r2SCAN+rVV10 run on Mo₆ZnTe₆ (C2) finished: theoretical layer band gap = 0.00 eV
r2SCAN+rVV10 run on indium trichloride (R3̄) finished: theoretical layer band gap = 4.63 eV, theoretical layer least direct gap = 4.65 eV
HSE06 run on GdSeI (Pmmn) finished: theoretical layer band gap = 3.34 eV
HSE06 run on Pb3(BO3)2 (C2/m) finished: theoretical layer band gap = 4.15 eV
HSE06 run on YSbSe₃ (P2₁/m) finished: theoretical layer band gap = 1.46 eV
HSE06 run on TiGa₂F₆ (P3̄m1) finished: theoretical layer band gap = 3.33 eV
HSE06 run on CeLi₂Cl₆ (P3̄1c) finished: theoretical layer band gap = 3.35 eV
r2SCAN+rVV10 run on TlCaSCl (R3m) finished: theoretical layer band gap = 3.25 eV, theoretical layer least direct gap = 3.62 eV